Task: estimate the Boltzmann equation in PET-MAD, on a structure that the potential relaxed and DFT didn't result for ScRb3Te3 (C2/m, no. 12) (temperature: 300).
Answer: wave-like tunneling fraction of κL at 300 K from the Boltzmann transport equation with a machine learning potential 32.06 %, proportion of heat-carrying phonon scattering due to 4-phonon interactions at 300 K (Peierls-Boltzmann equation, machine-learning force field) 18.9 %, mean free path above which phonons carry half of the heat at 300 K (Boltzmann transport, machine-learned potential) 8.6 nm, a-axis lattice thermal conductivity at 300 K (BTE, machine-learned potential) 0.27 W m⁻¹ K⁻¹, lattice thermal conductivity along the b axis at 300 K from the Boltzmann transport equation with a machine-learning potential 0.30 W m⁻¹ K⁻¹ and lattice thermal conductivity along [001] at 300 K obtained by solving the BTE with MLIP force constants 0.32 W m⁻¹ K⁻¹

Task: estimate the Boltzmann equation in PET-MAD, on a structure that the potential relaxed and DFT didn't result for scandium orthoarsenate (ScAsO4) (I41/amd, no. 141) (temperature: 300).
Answer: wave-like tunneling fraction of κL at 300 K from the Boltzmann transport equation with a machine learning potential 4.52 %, proportion of heat-carrying phonon scattering due to 4-phonon interactions at 300 K (Peierls-Boltzmann equation, machine-learning force field) 6.3 %, mean free path above which phonons carry half of the heat at 300 K (Boltzmann transport, machine-learned potential) 27.5 nm, a-axis lattice thermal conductivity at 300 K (BTE, machine-learned potential) 9.77 W m⁻¹ K⁻¹, lattice thermal conductivity along the b axis at 300 K from the Boltzmann transport equation with a machine-learning potential 9.77 W m⁻¹ K⁻¹ and lattice thermal conductivity along [001] at 300 K obtained by solving the BTE with MLIP force constants 13.62 W m⁻¹ K⁻¹

Task: estimate the Boltzmann equation in PET-MAD, on a structure that the potential relaxed and DFT didn't result for Mg8Cs2Te9 (Pm-3m, no. 221) (temperature: 300).
Answer: wave-like tunneling fraction of κL at 300 K from the Boltzmann transport equation with a machine learning potential 14.90 %, proportion of heat-carrying phonon scattering due to 4-phonon interactions at 300 K (Peierls-Boltzmann equation, machine-learning force field) 5.4 %, mean free path above which phonons carry half of the heat at 300 K (Boltzmann transport, machine-learned potential) 54.4 nm, a-axis lattice thermal conductivity at 300 K (BTE, machine-learned potential) 0.76 W m⁻¹ K⁻¹, lattice thermal conductivity along the b axis at 300 K from the Boltzmann transport equation with a machine-learning potential 0.76 W m⁻¹ K⁻¹ and lattice thermal conductivity along [001] at 300 K obtained by solving the BTE with MLIP force constants 0.76 W m⁻¹ K⁻¹

Task: estimate the Boltzmann equation in PET-OMAD, on a structure that the potential relaxed and DFT didn't result for In7Te10 (R32, no. 155) (temperature: 300, grain: 50).
Answer: wave-like tunneling fraction of κL at 300 K from the Boltzmann transport equation with a machine learning potential 21.00 %, proportion of heat-carrying phonon scattering due to 4-phonon interactions at 300 K (Peierls-Boltzmann equation, machine-learning force field) 18.0 %, mean free path above which phonons carry half of the heat at 300 K (Boltzmann transport, machine-learned potential) 30.0 nm, a-axis lattice thermal conductivity at 300 K (BTE, machine-learned potential) 0.34 W m⁻¹ K⁻¹, lattice thermal conductivity along the b axis at 300 K from the Boltzmann transport equation with a machine-learning potential 0.34 W m⁻¹ K⁻¹ and lattice thermal conductivity along [001] at 300 K obtained by solving the BTE with MLIP force constants 0.52 W m⁻¹ K⁻¹